CsTbS2 (R-3m); r²SCAN; average volume per atom: 29.5 Å3/atom
Ti3Mn (#71); PET-OMat-S (machine-learned potential); minimum optical phonon frequency ω_min at the Γ point (imaginary modes negative): 107.7 cm-1